DFT results

r2SCAN+rVV10 gives C22H32N2NiO10 (P1) an energy above the hull (EAH) of 144 meV/atom, a cohesion energy of 4.70 eV/atom and a density of 1.63 g/cc.
r2SCAN gives Ba4Ru3TaO12 (R-3m) an energy above the hull (EAH) of 0.0 meV/atom, a cohesion energy of 5.87 eV/atom, a density of 7.38 g/cc and an energy of formation including the spin-orbit interaction of -2.417 eV/atom.
r2SCAN+U predicts that CsRa2Co2F9 (R3m) has an energy above the hull (EAH) of 0.0 meV/atom, a density of 6.52 g/cc and an energy of formation including the spin-orbit interaction of -3.220 eV/atom.
r2SCAN+rVV10 gives Rb2TlAlAs2 (Ibam) an energy above the hull (EAH) of 73 meV/atom, a cohesion energy of 2.82 eV/atom, a density of 4.93 g/cc and an energy of formation including the spin-orbit interaction of -0.496 eV/atom.
r2SCAN gives LaB2O4Br (P-1) an energy above the hull (EAH) of 0.0 meV/atom, a cohesion energy of 6.50 eV/atom and a density of 4.46 g/cc.
r2SCAN gives Sc3CSF (P21/m) an energy above the hull (EAH) of 91 meV/atom, a cohesion energy of 5.84 eV/atom and a density of 3.54 g/cc.
r2SCAN gives SrCuZn(PO4)2 (P-1) an energy above the hull (EAH) of 14 meV/atom, a cohesion energy of 5.15 eV/atom and a density of 4.45 g/cc.
r2SCAN+rVV10 predicts that Ba4N2HCl (R-3m) has an energy above the hull (EAH) of 11 meV/atom, a cohesion energy of 3.96 eV/atom and a density of 5.02 g/cc.
r2SCAN predicts that Sr3ReH7 (P63/mmc) has an energy above the hull (EAH) of 44 meV/atom, a cohesion energy of 3.18 eV/atom, a density of 4.47 g/cc and an energy of formation including the spin-orbit interaction of -0.510 eV/atom.
r2SCAN+U+rVV10 gives Sr3Fe2O5Br2 (I4/mmm) an energy above the hull (EAH) of 0.0 meV/atom and a density of 5.14 g/cc.
r2SCAN+U gives Na2LiNiF6 (I4/mmm) an energy above the hull (EAH) of 43 meV/atom and a density of 3.43 g/cc.
r2SCAN+rVV10 gives C8H6O6Pb (P-1) an energy above the hull (EAH) of 140 meV/atom, a cohesion energy of 5.25 eV/atom, a density of 3.30 g/cc and an energy of formation including the spin-orbit interaction of -0.666 eV/atom.
r2SCAN+rVV10 predicts that C24H34O14 (P-1) has an energy above the hull (EAH) of 124 meV/atom, a cohesion energy of 4.75 eV/atom and a density of 1.46 g/cc.
r2SCAN gives Pb4Zr2Sb2O13 (Imm2) an energy above the hull (EAH) of 0.0 meV/atom, a cohesion energy of 5.21 eV/atom, a density of 7.95 g/cc and an energy of formation including the spin-orbit interaction of -2.066 eV/atom.
r2SCAN+U+rVV10 gives CsMnAcBr6 (P-31c) an energy above the hull (EAH) of 119 meV/atom, a density of 4.00 g/cc and an energy of formation including the spin-orbit interaction of -1.853 eV/atom.
r2SCAN predicts that Na3OsN3 (Cmcm) has an energy above the hull (EAH) of 0.0 meV/atom, a cohesion energy of 3.94 eV/atom, a density of 4.49 g/cc and an energy of formation including the spin-orbit interaction of -0.264 eV/atom.
r2SCAN gives MgAl2Si6O16 (P1) an energy above the hull (EAH) of 70 meV/atom, a cohesion energy of 6.31 eV/atom and a density of 2.44 g/cc.
r2SCAN+rVV10 predicts that Tl3IBr2 (Immm) has an energy above the hull (EAH) of 36 meV/atom, a cohesion energy of 2.75 eV/atom, a density of 6.56 g/cc and an energy of formation including the spin-orbit interaction of -0.758 eV/atom.
r2SCAN+U gives TlNpSn2I8 (P2/m) an energy above the hull (EAH) of 43 meV/atom and a density of 5.16 g/cc.
r2SCAN gives LaZr9O20 (P1) an energy above the hull (EAH) of 80 meV/atom, a cohesion energy of 7.34 eV/atom and a density of 5.97 g/cc.
r2SCAN+rVV10 predicts that Bi2CuSbSe5 (Cmc21) has an energy above the hull (EAH) of 47 meV/atom, a cohesion energy of 3.14 eV/atom, a density of 7.12 g/cc and an energy of formation including the spin-orbit interaction of -0.258 eV/atom.
r2SCAN+rVV10 predicts that cesium tetrachloroplatinate (P4/mmm) has an energy above the hull (EAH) of 45 meV/atom, a cohesion energy of 3.49 eV/atom, a density of 4.02 g/cc and an energy of formation including the spin-orbit interaction of -1.641 eV/atom.
r2SCAN+rVV10 gives RbLi2AsSe4 (I-42m) an energy above the hull (EAH) of 9 meV/atom, a cohesion energy of 3.13 eV/atom and a density of 3.86 g/cc.
r2SCAN predicts that Ba4AgSb3O12 (Im-3m) has an energy above the hull (EAH) of 0.0 meV/atom, a cohesion energy of 4.83 eV/atom, a density of 6.90 g/cc and an energy of formation including the spin-orbit interaction of -2.185 eV/atom.
r2SCAN gives CaCeReH6 (F-43m) an energy above the hull (EAH) of 0.0 meV/atom, a cohesion energy of 3.67 eV/atom, a density of 6.22 g/cc and an energy of formation including the spin-orbit interaction of -0.597 eV/atom.
r2SCAN+U+rVV10 gives RbCdVCl6 (C2) an energy above the hull (EAH) of 34 meV/atom and a density of 2.92 g/cc.
r2SCAN predicts that CuCrZrS4 (P2/m) has an energy above the hull (EAH) of 85 meV/atom, a cohesion energy of 4.71 eV/atom and a density of 4.36 g/cc.
r2SCAN gives Ba2CaBi2CuF14 (C2/c) an energy above the hull (EAH) of 56 meV/atom, a cohesion energy of 4.54 eV/atom, a density of 5.62 g/cc and an energy of formation including the spin-orbit interaction of -3.133 eV/atom.
r2SCAN predicts that Cu2AsPO7 (Cm) has an energy above the hull (EAH) of 8 meV/atom, a cohesion energy of 4.54 eV/atom and a density of 4.49 g/cc.
r2SCAN predicts that beta-potassium sulfate has an energy above the hull (EAH) of 0.0 meV/atom, a cohesion energy of 4.34 eV/atom and a density of 2.69 g/cc. In experiments on it, the density is 2660 kg/m³, or 2.66 g/cm³ (323 to 373 K).
r2SCAN predicts that Zn4MnS5 (Cm) has an energy above the hull (EAH) of 10 meV/atom, a cohesion energy of 3.39 eV/atom and a density of 3.96 g/cc.
r2SCAN+rVV10 predicts that lithium yttrium iodide (C2) has an energy above the hull (EAH) of 2 meV/atom, a cohesion energy of 3.26 eV/atom, a density of 4.40 g/cc and an energy of formation including the spin-orbit interaction of -1.449 eV/atom.